[r2SCAN+rVV10] Ag3IBr6 (space group P21): distance to the convex hull = 60 meV atom⁻¹, cohesive energy of the solid = 2.22 eV per atom, D_calc = 5.04 g/cm³, energy of formation including the spin-orbit interaction = -0.234 eV per atom
[r²SCAN] monoclinic Ba1 F8 Hf1 Na2 (space group P2/m): m*_DOS (electrons) = 0.72 m₀, effective density of states at the conduction band edge at room temperature = 1.5e+19 per cm³, energy distance from the lowest conduction band to the next = 0.44 eV, hole eff. mass = 2.6 m₀, density of states effective mass of holes = 7.3 m₀, effective density of states in the valence band at room temperature = 4.9e+20 per cm³